hexagonal Zr$_{3}$NiRu$_{2}$Ga$_{3}$ (space group P-62m); r2SCAN meta-GGA; energy above hull 35 meV/atom; cohesive energy 5.43 eV/atom; states at Fermi level 0.63 per eV per atom; unenhanced Sommerfeld coefficient 13.41 mJ/(mol K²); density 8.36 g/cm³